[optB88-vdW] SrZnO2 in No. 123: mean density of states in a window of roughly ±0.2 eV centred on E_F = 0.074 states/eV per atom, Voigt–Reuss–Hill shear modulus = 57.81 GPa, isotropic Young's modulus in the Voigt–Reuss–Hill (VRH) scheme = 146.2 GPa, c11 = 210.0 GPa, c12 = 139.5 GPa, c13 = 28.34 GPa
[HSE06] RbRuS2 in No. 15, under 6 GPa pressure (remark: doubtful: the average over energy may be far from the value at the Fermi level itself, and can even change the other way): mean density of states in a window of roughly ±0.2 eV centred on E_F = 0.269 states/eV per atom
[r²SCAN+D3(BJ)] Pd3TeS3Se2 in No. 8, same cell size and shape as Pt3TeS3Se2: mean density of states in a window of roughly ±0.2 eV centred on E_F = 0.361 states/eV per atom
[r2SCAN] Ni2Ge in P63/mmc, +2% biaxial strain in the (0001) plane, other dimensions held: mean density of states in a window of roughly ±0.2 eV centred on E_F = 0.609 states/eV per atom, energy difference ΔE with respect to the unstrained lattice = 13.95 meV per atom, average of the two in-plane principal stresses (tension taken as positive) = 9.184 GPa
[HSE12s+SOC] LaPd2Al in No. 59 (remark: doubtful): mean density of states in a window of roughly ±0.2 eV centred on E_F = 0.458 states/eV per atom
[PBEsol] PtNi3Se6 in R3: mean density of states in a window of roughly ±0.2 eV centred on E_F = 0.536 states/eV per atom
[HSE06] CrB-type NiB, uniaxially strained by -3% along [010]: mean density of states in a window of roughly ±0.2 eV centred on E_F = 0.186 states/eV per atom, ⟨v_F⟩ = 6.528 10⁵ m/s, energy difference ΔE with respect to the unstrained lattice = 8.687 meV per atom, uniaxial stress (tension positive) = -12.53 GPa
[HSE06] RhPdO2 in No. 166, uniaxially strained by -2.4% along [0001]: mean density of states in a window of roughly ±0.2 eV centred on E_F = 0.090 states/eV per atom
[optPBE-vdW] Fe2AgIn3 in No. 123: mean density of states in a window of roughly ±0.2 eV centred on E_F = 0.973 states/eV per atom, spin polarization near E_F = -64.03 %, largest on-site spin moment = 2.278 μB
[r2SCAN] Eu2BiSb2 in No. 71: mean density of states in a window of roughly ±0.2 eV centred on E_F = 1.345 states/eV per atom, spin polarization near E_F = 77.56 %, largest on-site spin moment = 6.472 μB
[AM05] Sn3SiGe4 in Cm, -3% uniaxial strain along [001]: mean density of states in a window of roughly ±0.2 eV centred on E_F = 0.105 states/eV per atom
[HSE06] Sc5P4S in No. 139, under 9 GPa pressure: mean density of states in a window of roughly ±0.2 eV centred on E_F = 0.147 states/eV per atom
[PBEsol] ErFe2Si2 in No. 139 (remark: doubtful: the run may have ended in a false, metastable or unconverged electronic or spin state): mean density of states in a window of roughly ±0.2 eV centred on E_F = 2.353 states/eV per atom, spin polarization near E_F = -74.06 %, largest on-site spin moment = 2.613 μB
[SCAN] CaPd3Au2 in No. 191: mean density of states in a window of roughly ±0.2 eV centred on E_F = 0.488 states/eV per atom